Calculated properties

| Formula | Symmetry | Method | Remark | Result |
|---|---|---|---|---|
| lutetium disilicide (LuSi2) | I4_1/amd, no. 141 | MS0 | - | unit cell volume (12 atoms) 216.3 Å³; volume per atom 18.02 Å³ |
| LuAsO4 | I41/a | optB88-vdW | - | unit cell volume 275.4 Å³; number of formula units Z 4; volume per atom 11.48 Å³ |
| D024 Pd3Zr | - | r2SCAN | - | conventional cell volume (Z = 4) 257.1 Å³ |
| Cd2SeTe2Zn | P3m1, no. 156 | r2SCAN | - | volume of the conventional unit cell 184.7 Å³; number of atoms in the cell 6 |
| TiBiSc2O6 | R3 | CHGNet 0.3.0 (machine-learned potential) | - | unit cell volume (hexagonal axes, 30 atoms) 381.1 Å³ |
| AlInGa2O6 | R3 | MACE-MPA-0+D3(BJ) (machine-learned potential) | - | unit-cell volume (hexagonal axes) 306.4 Å³; number of formula units Z 3 |
| rock-salt CaS | Fm-3m | r2SCAN | - | unit cell volume (8 atoms) 185.6 Å³ |
| Be2CdMgSe4 | I-4, no. 82 | HSE06 | - | volume of the unit cell 346.8 Å³; number of formula units Z 2; volume per atom 21.67 Å³ |
| Cs2PdAuI5 | Pmm2 | r2SCAN+rVV10 | - | cell volume 361.9 Å³; number of formula units Z 1 |
| Ba2GeSe5Y | Cmc2_1, no. 36 | r2SCAN+rVV10 | - | conventional cell volume 1061 Å³; number of atoms in the cell 36 |
| KBaTiNbO6 | F-43m | MACE-MPA-0+D3(BJ) (machine-learned potential) | - | cell volume V 518.7 Å³; number of formula units Z 4; volume per atom 12.97 Å³ |
| C6H4N2O4 | P2_1/c, no. 14 | r2SCAN+D4 | - | cell volume V 326.2 Å³; number of formula units Z 2; volume per atom 10.20 Å³ |
| Li3AgBi4Se8 | R-3m | r2SCAN+rVV10 | - | cell volume (hexagonal axes) 1160 Å³; number of atoms in the cell 48 |
| P2Se8Sr3 | P1, no. 1 | r2SCAN | - | volume of the conventional unit cell 395.8 Å³; number of atoms in the cell 13 |
| perovskite CaNbO3 | - | PBEsol | - | unit cell volume 241.3 Å³; number of formula units Z 4; volume per atom 12.06 Å³ |
| CdZnO2 | R-3m | LDA | - | volume of the conventional unit cell (hexagonal axes) 130.6 Å³; number of atoms in the cell 12; volume per atom 10.88 Å³ |
| CeCo9Ga4 | I4/mcm, no. 140 | r2SCAN | - | unit cell volume (56 atoms) 747.0 Å³; volume per atom 13.34 Å³ |
| AgI4Sb | Imma, no. 74 | r2SCAN+rVV10 | - | unit cell volume 887.0 Å³; number of formula units Z 4 |
| AuIn3Sb2Te2 | P-4m2, no. 115 | PBEsol | - | cell volume (8 atoms) 269.4 Å³; volume per atom 33.67 Å³ |
| AuCrMg2N | P4/mmm, no. 123 | PBEsol | not the ground state | cell volume V (Z = 1) 69.96 Å³ |
| BaH3NaPd | P6_3/mmc, no. 194 | WC | - | conventional cell volume (Z = 2) 188.9 Å³ |
| thoreaulite (O6SnTa2) | - | r2SCAN+rVV10 | - | volume of the conventional unit cell (36 atoms) 461.2 Å³ |
| ordered VSi0.75Ge0.25 | R3, no. 146 | r2SCAN | - | volume of the unit cell (hexagonal axes, 24 atoms) 320.5 Å³ |
| HfN6Ti2Zr3 | Amm2, no. 38 | PBE | - | conventional cell volume (Z = 2) 272.6 Å³ |
| Ga3RuY | Pm-3m, no. 221 | r2SCAN | - | cell volume 260.6 Å³; number of atoms in the cell 15 |
| Al2Ta | Fm-3m, no. 225 | PBEsol | - | cell volume V 239.0 Å³; number of formula units Z 4 |
| ZrTi2InB | P4/mmm | PBEsol | - | unit-cell volume 85.44 Å³; number of atoms in the cell 5 |
| Ca3CdCe3Pb | R-3m, no. 166 | MACE-MPA-0 (machine-learned potential) | - | unit cell volume (hexagonal axes) 736.2 Å³; number of formula units Z 3 |
| AsIn4P2Sb | Pmm2, no. 25 | PBE | - | volume of the conventional unit cell 236.7 Å³; number of formula units Z 1; volume per atom 29.59 Å³ |
| As2GaIn2P | Immm, no. 71 | PBEsol | - | unit-cell volume 247.6 Å³; number of formula units Z 2 |
| ClLiO6Pt | P312, no. 149 | RPBE | - | volume of the unit cell (Z = 1) 105.1 Å³; volume per atom 11.68 Å³ |
| FPZn2 | P-6m2, no. 187 | PBEsol | - | volume of the conventional unit cell 65.75 Å³; number of atoms in the cell 4; volume per atom 16.44 Å³ |